At the DFT-r2SCAN level, Al₉Mn₃Y₂Ca₄ in P-3m1 (remark: the magnetic order is undecided) shows a magnetic moment per formula unit of 3.45 μB. At the DFT-r2SCAN level, Mg6VMn3Fe5H30 in P1 (remark: the magnetic order is undecided) shows a magnetic moment per formula unit of 8.00 μB. According to DFT-r2SCAN, TaMgLaCaO₆ in Pc has a magnetic moment per formula unit of 0.00 μB. According to DFT-r2SCAN, K₂C₂ in Pnma has a magnetic moment per formula unit of 0.00 μB. At the DFT-r2SCAN level, AuCa₂N in Cmcm shows a magnetic moment per formula unit of 0.00 μB. At the TASK level, MnPtSeS3 in Cm (remark: another spin order may be lower) shows a magnetic moment per formula unit of 3.03 μB. According to optB86b-vdW, Sn2Sb2Se5 in P-3m1 has a magnetic moment per formula unit of 0.00 μB. According to r2SCAN+rVV10, Hg₂Rh in P4/mmm has a magnetic moment per formula unit of 0.00 μB. According to DFT-r2SCAN, Cs2AgCuO2 in Fmmm has a magnetic moment per formula unit of 0.00 μB. At the DFT-HSE06 level, SrAl2O4 in Pnma shows a magnetic moment per formula unit of 0.00 μB. According to r2SCAN+rVV10, Mg₄CaTe₅ in I4/mmm has a magnetic moment per formula unit of 0.00 μB. According to AM05, Fe₂LuO₄ in R-3m (remark: in its own antiferromagnetic order) has a magnetic moment per formula unit of 0.00 μB. At the HSEsol level, CdIn2Se4 in P-42m shows a magnetic moment per formula unit of 0.00 μB. At the TASK level, Ba2RuFeO6 in Fm-3m (remark: other calculations of this phase find no net moment) shows a magnetic moment per formula unit of 4.73 μB. According to rev-vdW-DF2, Pb₆S₅ in C2/m has a magnetic moment per formula unit of 0.00 μB. According to r2SCAN+rVV10, CsNi2As2 in I4/mmm has a magnetic moment per formula unit of 0.00 μB. At the r2SCAN+rVV10 level, Sb₃AsS₆ in Pmc2₁ shows a magnetic moment per formula unit of 0.00 μB. According to r2SCAN+rVV10, Ba4SI3 in P2/c has a magnetic moment per formula unit of 0.00 μB. According to LAK, VMoS₄ in P-3m1 (remark: another spin order may be lower) has a magnetic moment per formula unit of 0.95 μB. According to r2SCAN+rVV10, TiLi₄S₄ in C2 has a magnetic moment per formula unit of 0.00 μB. At the DFT-PBEsol level, CoGeO₃ in Cmcm (remark: not the ground state) shows a magnetic moment per formula unit of 3.0 μB. At the r2SCAN+rVV10 level, YInHfTe5 in P21/c shows a magnetic moment per formula unit of 0.00 μB. At the DFT-PBE level, AuSr in Pm-3m shows a magnetic moment per formula unit of 0.00 μB. According to r2SCAN+rVV10, FeCuOF₃ in P2₁ has a magnetic moment per formula unit of 0.00 μB.